DFT results

Compound & Space group & Functional & Result \\
\hline
zinc phosphorus triselenide (Zn₂P₂Se₆) & C2/m & r2SCAN+rVV10 & density of states effective mass of holes 1.3 m0; N_V (300 K) 3.8e+19 cm^-3; valence-band separation E_v1 − E_v2 0.40 eV \\
CdMn₂I₆ & C2/m & r2SCAN+U+rVV10 & density of states effective mass of holes 5.3 m0; N_V (300 K) 3e+20 cm^-3; spacing between the uppermost valence band and the next one of like spin 0.00 eV \\